First-principles data

SrIr12B6 (R-3m)
functional: r2SCAN
ΔE_hull: 45 meV atom⁻¹
energy of cohesion: 6.82 eV per atom
total density of states (TDOS) at EF: 0.68 per eV per atom
γ_bare: 30.2 mJ/(mol K²)
density: 16.51 g/cm^3
DFT+SOC formation energy: -0.257 eV per atom

VW2Cr3 (P4/mmm)
functional: PBEsol+DMFT
electronic specific heat coefficient Cel/T: 9.948 mJ/(mol K²)

tetragonal Hf2Co2Ir (P4/mbm, #127)
functional: r2SCAN
ΔE_hull: 173 meV atom⁻¹
energy of cohesion: 6.29 eV per atom
total density of states (TDOS) at EF: 0.73 per eV per atom
γ_bare: 8.55 mJ/(mol K²)
density: 14.65 g/cm^3
DFT+SOC formation energy: -0.442 eV per atom

monoclinic Ag(C4H4N2)(NO2) (C2/c, #15)
functional: r²SCAN+rVV10
isochoric heat capacity CV at T = 50 K: 55 J/(mol K)
isochoric heat capacity CV at T = 100 K: 94 J/(mol K)
isochoric heat capacity CV at T = 200 K: 130 J/(mol K)
isochoric heat capacity CV at T = 298 K: 161 J/(mol K)
isochoric heat capacity CV at T = 600 K: 238 J/(mol K)
isochoric heat capacity CV at T = 1000 K: 287 J/(mol K)

NiCu (Pnma)
functional: r2SCAN
ΔE_hull: 79 meV atom⁻¹
energy of cohesion: 4.19 eV per atom
total density of states (TDOS) at EF: 1.20 per eV per atom
γ_bare: 5.66 mJ/(mol K²)
density: 9.27 g/cm^3

alpha-Bi(SeO3)Cl
functional: r2SCAN
phonon entropy Sph(50 K): 24.6 J/(mol K)
phonon entropy Sph(100 K): 63.6 J/(mol K)
phonon entropy Sph(200 K): 126.0 J/(mol K)
phonon entropy Sph(298 K): 171.6 J/(mol K)
phonon entropy Sph(600 K): 264.6 J/(mol K)
phonon entropy Sph(1000 K): 338.4 J/(mol K)

Ag2MnBr6 (Pnnm)
functional: r²SCAN+U+rVV10
ΔE_hull: 38 meV atom⁻¹
total density of states (TDOS) at EF: 0.61 per eV per atom
γ_bare: 12.87 mJ/(mol K²)
density: 5.21 g/cm^3

L12 Pd3Pb
functional: PBEsol+DMFT
electronic specific heat coefficient Cel/T: 1.012 mJ/(mol K²)

AcCdSi (Imma)
functional: r2SCAN
ΔE_hull: 0.0 meV atom⁻¹
energy of cohesion: 3.64 eV per atom
total density of states (TDOS) at EF: 0.51 per eV per atom
γ_bare: 3.57 mJ/(mol K²)
density: 7.64 g/cm^3
DFT+SOC formation energy: -0.552 eV per atom

ScWF6 (R-3)
functional: r²SCAN+U
isochoric heat capacity CV at T = 50 K: 38.4 J/(mol K)
isochoric heat capacity CV at T = 100 K: 88.0 J/(mol K)
isochoric heat capacity CV at T = 200 K: 143.2 J/(mol K)
isochoric heat capacity CV at T = 298 K: 167.2 J/(mol K)
isochoric heat capacity CV at T = 600 K: 190.4 J/(mol K)
isochoric heat capacity CV at T = 1000 K: 196.0 J/(mol K)

cubic Y3Au3Sb4 (I-43d, #220)
functional: r2SCAN
isochoric heat capacity CV at T = 50 K: 120 J/(mol K)
isochoric heat capacity CV at T = 100 K: 200 J/(mol K)
isochoric heat capacity CV at T = 200 K: 235 J/(mol K)
isochoric heat capacity CV at T = 298 K: 243 J/(mol K)
isochoric heat capacity CV at T = 600 K: 248 J/(mol K)
isochoric heat capacity CV at T = 1000 K: 249 J/(mol K)

monoclinic Ba8Pd2PtAu (P2/m, #10)
functional: r2SCAN
ΔE_hull: 0.0 meV atom⁻¹
energy of cohesion: 3.35 eV per atom
total density of states (TDOS) at EF: 0.44 per eV per atom
γ_bare: 12.5 mJ/(mol K²)
density: 5.17 g/cm^3
DFT+SOC formation energy: -0.537 eV per atom

TiAg (Pmma), -1.2% biaxial strain in the (010) plane
functional: PBEsol+DMFT
electronic specific heat coefficient Cel/T: 14.824 mJ/(mol K²)

cubic Cu6ZnO8 (Fm-3m, #225), -0.5% uniaxial strain parallel to [111]
functional: PBEsol+DMFT
electronic specific heat coefficient Cel/T: 49.42 mJ/(mol K²)

Ba4OF6 (P63mc)
functional: r2SCAN
phonon entropy Sph(50 K): 56 J/(mol K)
phonon entropy Sph(100 K): 146 J/(mol K)
phonon entropy Sph(200 K): 290 J/(mol K)
phonon entropy Sph(298 K): 388 J/(mol K)
phonon entropy Sph(600 K): 573 J/(mol K)
phonon entropy Sph(1000 K): 712 J/(mol K)

tetragonal MgCoIn5 (P4/mmm, #123)
functional: r2SCAN
ΔE_hull: 71 meV atom⁻¹
energy of cohesion: 2.62 eV per atom
total density of states (TDOS) at EF: 0.39 per eV per atom
γ_bare: 6.44 mJ/(mol K²)
density: 7.13 g/cm^3

Sc6Ru5Pd (Immm)
functional: r2SCAN
ΔE_hull: 0.0 meV atom⁻¹
energy of cohesion: 5.65 eV per atom
total density of states (TDOS) at EF: 0.51 per eV per atom
γ_bare: 14.4 mJ/(mol K²)
density: 7.41 g/cm^3

monoclinic In6GaSn2 (C2/m, #12)
functional: r2SCAN
energy of cohesion: 2.57 eV per atom
total density of states (TDOS) at EF: 0.39 per eV per atom
γ_bare: 8.19 mJ/(mol K²)
density: 7.07 g/cm^3
DFT+SOC formation energy: 0.074 eV per atom

triclinic BaBi6O4(PO4)4 (P-1, #2)
functional: r2SCAN
phonon entropy Sph(50 K): 90 J/(mol K)
phonon entropy Sph(100 K): 239 J/(mol K)
phonon entropy Sph(200 K): 499 J/(mol K)
phonon entropy Sph(298 K): 704 J/(mol K)
phonon entropy Sph(600 K): 1147 J/(mol K)
phonon entropy Sph(1000 K): 1513 J/(mol K)

cubic VIrAl2 (Fm-3m, #225), (110) surface plane, 4.3 Å thick film
functional: PBEsol+DMFT
electronic specific heat coefficient Cel/T: 29.056 mJ/(mol K²)

YZrN2 (P4/nmm)
functional: r²SCAN, harmonic, at constant volume
harmonic heat capacity CV at 298 K (r2SCAN): 81.2 J/(mol K)

orthorhombic Lu3Co (Pnma, #62)
functional: r2SCAN
ΔE_hull: 9 meV atom⁻¹
energy of cohesion: 4.52 eV per atom
total density of states (TDOS) at EF: 0.94 per eV per atom
γ_bare: 8.84 mJ/(mol K²)
density: 10.47 g/cm^3

cubic ordered TiPtSn0.75Si0.25 (P-43m, #215)
functional: PET-OMAD-S (machine-learned potential)
orientation-averaged linear thermal expansion coefficient αL(300 K): 7.694 ppm/K
mode-averaged Grüneisen parameter at T = 300 K: 1.661
Cp at 300 K: 70.41 J/(mol K)
entropy S at T = 298.15 K: 95.67 J/(mol K)

orthorhombic CuRhSiS4 (Imma, #74)
functional: r2SCAN
isochoric heat capacity CV at T = 50 K: 20.3 J/(mol K)
isochoric heat capacity CV at T = 100 K: 64.4 J/(mol K)
isochoric heat capacity CV at T = 200 K: 125.3 J/(mol K)
isochoric heat capacity CV at T = 298 K: 149.1 J/(mol K)
isochoric heat capacity CV at T = 600 K: 167.3 J/(mol K)
isochoric heat capacity CV at T = 1000 K: 172.2 J/(mol K)